First-principles data

When Ga3BP4 in P-4m2 (under biaxial strain of +0.75% in the (001) plane) is calculated with DFT (LDA), the lowest optical phonon at the zone centre (negative if imaginary) is 85.23 cm⁻¹. We ran DFT (PBEsol) on UNi4Al in F-43m and found that its lowest optical phonon at the zone centre (negative if imaginary) is -52.02 cm⁻¹. We ran DFT (r2SCAN) on BaLa2MgRu in P4/mmm and found that its shear modulus is 19.1 GPa, its Young's modulus is 49.1 GPa, its Poisson ratio is 0.28, its density is 5.31 g/cm³, its hydrostatic bulk modulus is 36.6 GPa and its universal anisotropy index is 0.64. When MgNi6Sb in Pmm2 is calculated with DFT (r2SCAN), the calculated band gap is 0.0 eV. When Ta5MoN6 in P-6 is calculated with BLYP, the density of states within about 0.4 eV of the Fermi level is 0.312 states/eV per atom. We ran optB88-vdW on SrIrGe3 in I4mm and found that its density of states within about 0.2 eV of the Fermi level is 0.335 states/eV per atom. When Y4Zr3O12 in P1 (at 600 K) is calculated with DFT (r2SCAN), the median free path (heat carriers) is 12 nm, the median speed (heat carriers) is 3.8 km/s and the median lifetime (heat carriers) is 2.6 ps. When a sheet of ZrV2Te6 in C2/m (1 layer) is calculated with r²SCAN+D3(BJ), the cleavage energy is 0.4 J/m².